Computed values

r²SCAN predicts that dicesium tin hexaiodide (Fm3̄m, No. 225) has a hole effective mass in the heaviest direction of 1.305 m_e and a VB1–VB2 splitting at the VBM of 0.00 eV.
AM05 predicts that ordered Mg₀.₅Zn₀.₅SiS₃ (P1, No. 1) (superlattice with 1/1 periodicity) has a calculated energy band gap of 2.56 eV.